Simulation summary

YAg2Ga2 (space group P4/nmm) was studied in DFT (r2SCAN), where its worst-axis ρ_0λ equals 16.2 ×10⁻¹⁶ Ω m².